Computed values

r2SCAN+rVV10 predicts that Zn₃Al (#139) has a unit-cell volume (8 atoms) of 117.6 Å³.